First-principles data

Rb2Ba3Cu2Sb2S10 in C2/m; HSE06; theoretical direct gap E_g^dir: 2.37 eV; theoretical E_g^SOC: 2.31 eV; theoretical minimum vertical band gap in the presence of SOC: 2.36 eV
HfCuSi in I4/mmm; r²SCAN; N(E_F) including spin-orbit coupling: 0.28 per eV per atom; SOC-corrected cohesive energy: 5.49 eV atom⁻¹
Ta11WSi24 in C2, single tungsten impurity atom; r²SCAN; impurity solution enthalpy: -0.64 eV; dopant ΔH_sol at saturation: 0.29 eV; dopant relaxation volume: -3.2 Å^3; solute-vacancy binding energy: 0.22 eV
Ag2HgSiTe4 in I-42m, (001) surface plane, a half layer of Ag termination above 2 Te; r2SCAN+rVV10; isotropic surface stress f (tensile positive): 0.3 N/m
RbReO4 in I41/a, (001) surface, 9.7 Å film; AM05; E_vac − E_CBM: 3.09 eV
Pd2OF2 in I41/amd; r2SCAN + SOC; r2SCAN E_g w/ SOC: 1.19 eV
NbSe2Cl2 in P-1; r2SCAN+rVV10; root-mean-square displacement of chlorine atoms along a at 298 K: 0.103 angstrom; root mean square displacement (RMSD) of Cl along the crystallographic b axis at 298 K: 0.104 angstrom; square root of the c-axis mean-square displacement (MSD) of Cl at 298 K: 0.122 angstrom
ScCuZnAsP in P3m1; r²SCAN; B_0: 98 GPa
HfTa3Fe8 in R3m; r²SCAN; average Bader charge of Hf: 1.43 e; average Bader charge of Ta: 0.78 e; average Bader charge of Fe: -0.47 e
Li6FeH8 in Fm-3m; r²SCAN; energy above the ground-state hull: 21 meV atom⁻¹; cohesive energy: 2.59 eV atom⁻¹; volumetric mass density: 1.48 g/cm³
Rb2TaSCl5 in I4mm; GGA-PBEsol; formation energy from the elements: -1.65 eV atom⁻¹
CaIn2 in P63/mmc, p-type transport; HSE06 + SOC; Seebeck coefficient (1e+18 cm⁻³ doping, 600 K): -24 μV K⁻¹; Seebeck coefficient (1e+19 cm⁻³ doping, 600 K): -24 μV K⁻¹; Seebeck coefficient (1e+20 cm⁻³ doping, 600 K): -21 μV K⁻¹; Seebeck coefficient (1e+21 cm⁻³ doping, 600 K): 15 μV K⁻¹